First-principles data

compound; space group; system; theory; adsorption energy of F by HSE06+D4 [eV]
Y3AlO6; Cmc21; (100) facet; the study of adsorption in HSE06+D4 (starting from r²SCAN's structures); -0.386